First-principles data

Calculations on hcp Mg (P63/mmc) with PBE (remark: doubtful) yield an average Fermi velocity of 10.38 10⁵ m/s.